Calculations on ScZr3Ti2 [P-62m] with DFT-r2SCAN yield a nearest-neighbour bond length d(Zr–Ti) of 3.07 Å and a nearest-neighbour bond length d(Sc–Zr) of 3.15 Å.
With r2SCAN+rVV10 with HSE06 band edges, we obtain for a cubic ScPtSb(100)/cubic BaZrO3(100) heterostructure a valence band lineup (ScPtSb measured from BaZrO3) of 4.25 eV and a conduction band lineup (ScPtSb measured from BaZrO3) of 0.35 eV.
Calculations on BaTm2NiO5 [Immm] with r2SCAN+U shifted to the HSE06 gap (remark: 4f levels left out) yield a direct absorption edge (α = 1 μm⁻¹) of 4.63 eV, a computed blueshift of the absorption onset from the bandgap of 0.94 eV, a direct absorption edge (α = 10 μm⁻¹) of 5.07 eV, a direct-transition absorption coefficient α(589 nm) of 0.00 per μm and a limiting efficiency of a 0.5-micrometre-thick solar cell based on the direct absorption spectrum of 0.0 %.
Calculations on NdSeF [P4/nmm] with DFT-r2SCAN yield a mean energy of the longitudinal polar phonons of 34 meV.
With r2SCAN+rVV10 with HSE06 band edges, we obtain for Fd-3m La2Zr2O7(110) on R-3m KHoS2(0001) (remark: 4f levels left out) a valence band lineup (La2Zr2O7 measured from KHoS2) of -1.99 eV and a conduction band lineup (La2Zr2O7 measured from KHoS2) of 0.374 eV.
With HSE06 + SOC, we obtain for the junction between AlxGa1−xN (x = 0.4375) and AlxGa1−xN (x = 0.0625), pseudomorphic on GaN(10−10) a conduction band lineup (Al0.0625Ga0.9375N measured from Al0.4375Ga0.5625N) of -0.376 eV, a computed band gap of Al0.4375Ga0.5625N of 3.911 eV and a computed band gap of Al0.0625Ga0.9375N of 3.323 eV.
Calculations on AgAuTe2 [C2/m] with r2SCAN+rVV10 yield an electronic DOS at the Fermi energy of 0.37 per eV per atom.
With DFT-r2SCAN, we obtain for Sr6Rh2Pt [P-31m] an electronic DOS at the Fermi energy of 0.45 per eV per atom.
Calculations on BAl5N4P2 [P3m1] with PET-MAD-S 1.6 (machine-learned potential) yield a lowest optical phonon frequency at Γ (imaginary shown as negative) of 85.95 cm-1.
Calculations on Mn3P [Cmcm] (-1.6% uniaxial strain along [010]) with DFT-PBEsol yield an a-axis length of 3.469 Å, a unit-cell parameter b of 14.59 Å, a c of 3.472 Å, a mass density of 7.401 g cm⁻³, an avg. NN distance rNN of 2.244 Å and a distance from manganese to the closest atom in its first coordination shell of 2.195 Å. Measurements on unstrained Mn3P (I-4) find a density of 6.7 g/cm³.
With r2SCAN shifted to the HSE06 gap, we obtain for SrHoCuS3 [Cmcm] an index of refraction for a-polarized light (589 nm) of 2.58, a b-axis refractive index at 589 nm of 2.49 and an index of refraction along c at a wavelength of 589 nm of 2.57.
With r2SCAN+U shifted to the HSE06 gap, we obtain for Cd2Fe3O8 [C2] a static index of refraction (electronic only) of 2.73, an optical permittivity ε_opt of 7.47, an index of refraction at 589 nm of 3.05, a zero-frequency electronic birefringence Δn(0) of 0.182, a refractive-index anisotropy at 589 nm of 0.426 and a direct absorption edge (α = 1 μm⁻¹) of 1.52 eV.
With DFT-HSE06, we obtain for Ra4SrTe5 [R-3m] (on the lattice of Ba4SrTe5) a computed E_gap of 2.4 eV.
With DFT-r2SCAN, we obtain for HfMn2Ni9 [P4/mmm] an a-axis length of 3.611 Å, a c of 10.76 Å, a mass density of 9.665 g cm⁻³, an avg. NN distance rNN of 2.507 Å, a distance from hafnium to the closest atom in its first coordination shell of 2.554 Å and a first-shell Hf bond distance (max.) of 2.618 Å.
With r2SCAN+rVV10, we obtain for SrSnBi [Cm] a reflectance (λ = 450 nm) of 54 %, a reflectance (λ = 550 nm) of 54 %, a reflectance (λ = 633 nm) of 54 % and a reflectance (λ = 650 nm) of 55 %.
Calculations on NbFe4In [F-43m] with DFT-r2SCAN yield a shear modulus μ of 86.6 GPa, an elastic modulus of 219 GPa, a Poisson's ratio ν of 0.26, a mass density of 8.55 g cm⁻³, a bulk modulus (K) of 154 GPa and an elastic anisotropy (universal index) of 0.19.
With HSE06 + SOC, we obtain for holes in In2GeS4 [Pnma] a peak relaxation-time-normalized power factor at room temperature of 6.0 ×10¹⁰ W/(m K² s), a peak relaxation-time-normalized power factor at 600 K of 14 ×10¹⁰ W/(m K² s) and a peak relaxation-time-normalized power factor at 900 K of 19 ×10¹⁰ W/(m K² s).
Calculations on a (011)-oriented surface of BaLaAlO4 [P212121] (terminated by half a layer of O, with O beneath) with DFT-r2SCAN yield an outward displacement of the outermost O atoms relative to the slab centre of -0.32 Å.
Calculations on Cr2GeVS6 [R3] with DFT-r2SCAN yield a stiffness matrix element C11 of 167 GPa, a stiffness matrix element C12 of 56.8 GPa, a stiffness matrix element C13 of 64.8 GPa, a stiffness matrix element C33 of 151 GPa, a stiffness matrix element C44 of 66.8 GPa and a stiffness matrix element C14 of -10.0 GPa.
With DFT-r2SCAN, we obtain for Sc4HfN4 [I4/m] a computed E_gap of 0.0 eV.
With DFT-r2SCAN, we obtain for MgHf3P4 [P2/c] a density of states at the Fermi level with spin-orbit coupling of 0.33 per eV per atom and a binding energy per atom relative to free atoms (SOC included) of 5.39 eV per atom.
Calculations on NaCu2Se2 [Amm2] with r2SCAN+rVV10 yield a net spin moment of 0.0 μB per atom.
With r2SCAN+U+rVV10, we obtain for cubic perovskite cesium manganese trichloride a ΔE to next VB (same spin) of 0.00 eV.
With HSE06+D3, we obtain for Mn4Nb2O9 [P-3c1] (remark: D3 may have made this false; in its own antiferromagnetic order) a net spin moment of 0.0 μB per atom.